Calculated properties

Formula & Space group & Theory & Remark & Result \\
\hline
AlNbO3 & Pca21 & r²SCAN & - & total spin moment per formula unit 0.00 μB \\
SrCoN3 & C2/m & r²SCAN & - & total magnetic moment 0.00 μB per formula unit \\
Os3Ga2Sb5 & I-43m & r2SCAN+rVV10 & - & total magnetic moment 0.00 μB/formula unit \\
SrVO2 & R-3m & HSE06 & not the ground state & total magnetic moment 3.0 μB/formula unit \\
AgCo2GaF8 & C2/m & r2SCAN+U & - & magnetic moment per formula unit 0.00 μB \\
YPS4 & P-1 & r2SCAN+rVV10 & - & total spin moment 0.00 μB per formula unit \\
Cu8TiSi3S12 & P1 & B3LYP & - & total spin moment 0.00 μB/formula unit \\
Cs2TcF7 & P4/nmm & r²SCAN & - & magnetic moment per formula unit 0.00 μB \\
Ba4Fe3HfO12 & R3m & r²SCAN & - & magnetic moment 0.00 μB/formula unit \\
MnGa2S2Se2 & P1 & M08-HX & other calculations of this phase find no net moment & magnetic moment 5.00 μB per formula unit \\
TiNbO4 & I-4m2 & PBE & - & magnetic moment 0.57 μB/formula unit \\
Li2CrGeO5 & Pmn21 & r²SCAN & another spin order may be lower & total magnetic moment 2.00 μB per formula unit \\
CoZnO2 & P3m1 & PBEsol & other calculations of this phase find no net moment & total spin moment per formula unit 2.93 μB \\
Ca7Mg24InO32 & Fmmm & r2SCAN0 & the magnetic order is undecided & net magnetic moment per f.u. 1.00 μ_B \\
GaAlSe2 & P-3m1 & HSE06+D3 & - & total magnetic moment 0.00 μB per formula unit \\
ScSb2CoO6 & C2/c & PBE+U & - & total magnetic moment 0.00 μB/formula unit \\
Ti2Ag4Ni2B & I4/mmm & r2SCAN+rVV10 & another spin order may be lower & magnetic moment 4.20 μB/formula unit \\
Cs15CuPd8I16Cl32 & Cm & HSEsol & - & net moment 0.00 μB/formula unit \\
KNi5As3 & Cmcm & r²SCAN & - & total magnetic moment per formula unit 0.00 μB \\
Ru2Co3Ni3 & P-4m2 & r²SCAN & another spin order may be lower & total spin moment 10.51 μB per formula unit \\
K2Fe2MoO5 & C2 & r2SCAN+U & - & net magnetic moment 5.0 μB/formula unit \\
Sr4InGe & C2/c & r²SCAN & - & net magnetic moment 0.1 μB per formula unit \\
WVS2Se2 & P3m1 & HSE06 & another spin order may be lower & net magnetic moment 0.99 μB/formula unit \\
Ba2Ru3O9 & I23 & r²SCAN & - & magnetic moment per formula unit 0.00 μB \\
Mg4Te3Se & Pm-3m & r²SCAN & - & total magnetic moment per formula unit 0.00 μB \\
NpI3 (neptunium triiodide) & P63/m & LDA & not the ground state & total magnetic moment 4.0 μB/formula unit \\
Heusler Pd2MnAl & Fm-3m & r²SCAN & the magnetic order is undecided & total magnetic moment 4.38 μB/formula unit \\
PbMgO3 & R-3 & r²SCAN & - & total spin moment per formula unit 0.00 μB \\
Ba3AgS2 & Cmcm & r2SCAN+rVV10 & - & total magnetic moment per formula unit 0.00 μB \\
RhPdSi & P-62m & PBEsol & - & magnetic moment per formula unit 0.00 μB \\
InGaTeSe & P-6m2 & r²SCAN & - & net moment per formula unit 0.00 μB \\
InTiF4 & P21 & r2SCAN+U & the magnetic order is undecided & net magnetic moment 1.00 μB per formula unit \\